formula & space group & method & result \\
\hline
Mn$_{7}$Rh$_{8}$Sb & Pm$\bar{3}$m & r²SCAN+rVV10 & volume of the unit cell 226.9 Å³; number of formula units Z 1 \\
BaCuAs & P$\bar{6}$m2 & PET-MAD-S 1.6 (machine-learned potential) & volume of the unit cell 75.53 Å³; number of formula units Z 1 \\
MoGa$_{2}$ & P6$_{2}$22 & PBEsol & volume of the unit cell (Z = 6) 314.0 Å³ \\
LiBa$_{4}$Pb$_{12}$ & Im$\bar{3}$m & r2SCAN & volume of the unit cell 1114 Å³; number of formula units Z 2 \\
HfCuSn & F-43m & PET-OMat-S (machine-learned potential) & volume of the unit cell (Z = 4) 237.7 Å³ \\
ScSn2 & Cmcm & r2SCAN & volume of the unit cell 283.2 Å³; number of atoms in the cell 12; volume per atom 23.60 Å³ \\
LiBaMgRuSi & P4/nmm & r2SCAN & volume of the unit cell 237.5 Å³; number of atoms in the cell 10; volume per atom 23.75 Å³ \\
CdSn3O4 & Pmm2 & PBE+D3(BJ) & volume of the unit cell 137.3 Å³; number of atoms in the cell 8 \\
Y3InCu4O8 & R-3m & PBEsol & volume of the unit cell (hexagonal axes, 48 atoms) 709.4 Å³; volume per atom 14.78 Å³ \\
NbV2Si6 & C222 & MACE-MPA-0 (machine-learned potential) & volume of the unit cell (18 atoms) 239.8 Å³ \\
Pd3Ga & P63/mmc & HSE06 & volume of the unit cell 118.0 Å³; number of atoms in the cell 8 \\
LaMnRuP$_{2}$ & I$\bar{4}$m2 & r2SCAN & volume of the unit cell (10 atoms) 169.4 Å³ \\
Rb$_{3}$As$_{2}$Br$_{9}$ & P$\bar{3}$m1 & r²SCAN+rVV10 & volume of the unit cell 451.4 Å³; number of formula units Z 1 \\
Sn$_{3}$Pb$_{3}$C$_{4}$Ge$_{2}$ & Cm & r²SCAN+SOC & volume of the unit cell (24 atoms) 502.9 Å³ \\
Pt$_{2}$Ni$_{3}$ & I4/mmm & PET-OMat-S (machine-learned potential) & volume of the unit cell 128.2 Å³; number of formula units Z 2; volume per atom 12.82 Å³ \\
TaMoRuPt & Pmmm & OFR2 & volume of the unit cell (Z = 1) 60.70 Å³ \\